Simulation summary

GdNbO4 (I41/amd), on the lattice of GdVO4
functional: SevenNet-l3i5 (machine-learned potential)
wavenumber of the lowest-lying optical phonon at the Brillouin zone centre (negative if imaginary): -87.62 cm⁻¹

Ni3Cu (C2/m)
functional: DFT-r2SCAN
shear modulus G: 89.3 GPa
Young's modulus: 234 GPa
lateral contraction ratio ν: 0.31
crystallographic density D_x: 9.28 g/cm3
modulus of hydrostatic compression: 204 GPa
universal anisotropy: 1.1

TaNbAuC (R3m)
functional: DFT-r2SCAN
Drude plasma energy ħΩ_p: 4.95 eV
Fermi velocity v_F (rms): 4.66 ×10⁵ m/s
resistivity–mean free path product (ρλ): 9.80 ×10⁻¹⁶ Ω m²
ħω_p,min: 4.49 eV
maximum plasma energy ħω_p: 5.16 eV
ρλ along the most favorable axis: 8.88 ×10⁻¹⁶ Ω m²

Pd4SnTe5 (C2/m)
functional: r2SCAN+rVV10
bare conduction-electron plasma energy E_p: 3.71 eV
lowest principal unscreened plasma frequency: 2.53 eV
lowest volume plasmon energy E_p: 16.58 eV
plasmonic quality factor −ε_1/ε_2 at 633 nm: 0.23
percentage of solar radiation absorbed by an opaque slab: 39 %
T_vis of a 10 nm film: 23 %

NpMn2Ge2 (I4/mmm)
functional: DFT-r2SCAN
small-sphere absorption in water over the 400–700 nm range: 14 μm²/μm³
small-sphere absorption in water over the 700–1350 nm range: 4.9 μm²/μm³

C17H17N3O (P21)
functional: r2SCAN with spin–orbit coupling
valence-band spin-splitting energy: 0.00 meV
spin-splitting energy ΔE (CB): 0.00 meV

D022-Mn3Ga (I4/mmm)
functional: DFT-r2SCAN
remark: not the ground state
compression modulus: 106 GPa

HfZrO4 (HZO) (Pc), V_Hf-W_Hf, long-range-ordered alloy
functional: DFT-r2SCAN
remark: the host may rearrange around W_Hf–v_Hf(+1); W_Hf–v_Hf can rearrange into a lower defect; the host may rearrange around v_Hf(-1); v_Hf can rearrange into a lower defect; a level of W_Hf–v_Hf may be missing
pairing energy for W_Hf⁺² + V_Hf⁻¹ -> (W_Hf-V_Hf)⁺¹ (positive means attraction): 0.87 eV